KAgF2 (I41/amd) by PBEsol, harmonic -> lowest Γ-point optical phonon frequency (PBEsol, negative if imaginary) 61 1/cm, highest Γ-point phonon frequency without LO-TO splitting (PBEsol) 311 1/cm, lowest phonon frequency at cell-doubling q-points (PBEsol, negative if imaginary) 43 1/cm, PBEsol minimum phonon frequency ω_min (negative if imaginary, otherwise set to 0) 0 1/cm, maximum lattice vibrational frequency at the PBEsol level 381 1/cm, PBEsol mean phonon frequency ⟨ω⟩ 148 1/cm
ScPtBi (F-43m) by PBEsol, harmonic -> lowest Γ-point optical phonon frequency (PBEsol, negative if imaginary) 136 1/cm, highest Γ-point phonon frequency without LO-TO splitting (PBEsol) 201 1/cm, lowest phonon frequency at cell-doubling q-points (PBEsol, negative if imaginary) 62 1/cm, PBEsol minimum phonon frequency ω_min (negative if imaginary, otherwise set to 0) 0 1/cm, maximum lattice vibrational frequency at the PBEsol level 241 1/cm, PBEsol mean phonon frequency ⟨ω⟩ 138 1/cm
FrLaO2 (P6_3/mmc) by PBEsol, harmonic -> lowest Γ-point optical phonon frequency (PBEsol, negative if imaginary) 31 1/cm, highest Γ-point phonon frequency without LO-TO splitting (PBEsol) 416 1/cm, lowest phonon frequency at cell-doubling q-points (PBEsol, negative if imaginary) 16 1/cm, PBEsol minimum phonon frequency ω_min (negative if imaginary, otherwise set to 0) 0 1/cm, maximum lattice vibrational frequency at the PBEsol level 446 1/cm, PBEsol mean phonon frequency ⟨ω⟩ 183 1/cm
VCr2B2 (P42/mnm) by PBEsol, harmonic -> lowest Γ-point optical phonon frequency (PBEsol, negative if imaginary) 205 1/cm, highest Γ-point phonon frequency without LO-TO splitting (PBEsol) 775 1/cm, lowest phonon frequency at cell-doubling q-points (PBEsol, negative if imaginary) 157 1/cm, PBEsol minimum phonon frequency ω_min (negative if imaginary, otherwise set to 0) 0 1/cm, maximum lattice vibrational frequency at the PBEsol level 775 1/cm, PBEsol mean phonon frequency ⟨ω⟩ 416 1/cm
RbP2N3S (P2_1) by PBEsol, harmonic -> lowest Γ-point optical phonon frequency (PBEsol, negative if imaginary) 62 1/cm, highest Γ-point phonon frequency without LO-TO splitting (PBEsol) 1226 1/cm, lowest phonon frequency at cell-doubling q-points (PBEsol, negative if imaginary) 10 1/cm, PBEsol minimum phonon frequency ω_min (negative if imaginary, otherwise set to 0) 0 1/cm, maximum lattice vibrational frequency at the PBEsol level 1292 1/cm, PBEsol mean phonon frequency ⟨ω⟩ 468 1/cm
Cs2KNaTe2 (Cmcm), element: Cs by PBEsol, harmonic -> lowest Γ-point optical phonon frequency (PBEsol, negative if imaginary) 30 1/cm, highest Γ-point phonon frequency without LO-TO splitting (PBEsol) 183 1/cm, lowest phonon frequency at cell-doubling q-points (PBEsol, negative if imaginary) 19 1/cm, PBEsol minimum phonon frequency ω_min (negative if imaginary, otherwise set to 0) 0 1/cm, maximum lattice vibrational frequency at the PBEsol level 192 1/cm, PBEsol mean phonon frequency ⟨ω⟩ 77 1/cm